Computed values

Compound & Space group & Theory & Energy of formation [eV per atom] \\
\hline
Nb$_{5}$Pd & Cmmm & MACE-MPA-0 (machine-learned potential) & -0.1 \\
BaZnInBi$_{2}$ & C2/m & r²SCAN+rVV10 & -0.4 \\